SrAl$_4$O$_7$ (strontium dialuminate) (Pmn2$_1$), at 300 K by r2SCAN => cubic forces at classical thermal displacements percent of harmonic 14, four phonon percent of heat carrying phonons scattering 12, tunnelling percent of conductivity 26
SrCo$_2$(AsO$_4$)$_2$ (R$\bar{3}$), at 300 K by r2SCAN+U => cubic forces at classical thermal displacements percent of harmonic 16, tunnelling percent of conductivity 34
Li$_2$PdO$_2$ (Immm), at 300 K by r2SCAN => cubic forces at classical thermal displacements percent of harmonic 19, four phonon percent of heat carrying phonons scattering 8, tunnelling percent of conductivity 1
CrSnIrO6 (P42nm), at 600 K by r2SCAN+U => cubic forces at classical thermal displacements percent of harmonic 19, four phonon percent of heat carrying phonons scattering 4, tunnelling percent of conductivity 3